HSE06 predicts that beta-AlBaF5 has a calculated band gap of 9.67 eV. HSE06 predicts that PdS2Se3Y6 in C2/m, #12 has a calculated band gap of 0.00 eV.